| Formula | Symmetry | Functional | Remark | Highest optical phonon frequency at Γ [1/cm] |
|---|---|---|---|---|
| IrCo$_{3}$Nb$_{2}$ | R$\bar{3}$m | PET-OMat-S (machine-learned potential) | without LO-TO splitting | 340 |